Simulation summary

We ran GGA-PBEsol on neutral P on the Hf site in cubic ordered Hf<sub>0.25</sub>Zr<sub>0.75</sub>P in Pm-3m, no. 221 (relative to the pure elements, supercell of 32 atoms) (remark: doubtful) and found that its formation energy is 3.76 eV.
We ran PET-OMat-S (machine-learned potential) on a neutral Sb-site vacancy (site 2 of 6) in monoclinic ordered In<sub>0.5</sub>Ga<sub>0.5</sub>Sb in Pm, no. 6 (relative to the pure elements, supercell of 24 atoms) and found that its formation energy is 1.85 eV.
We ran r2SCAN meta-GGA on a neutral F-site vacancy in triclinic Ca(PF<sub>6</sub>)F in P-1, no. 2 (2i site at (0.43, 0.57, 0.31), F-rich conditions) and found that its formation energy is 5.16 eV.
We ran r2SCAN meta-GGA on a neutral B-site vacancy in rhombohedral CrGaB<sub>2</sub>O<sub>6</sub> in R-3, no. 148 (relative to the pure elements, supercell of 40 atoms) and found that its formation energy is 8.67 eV.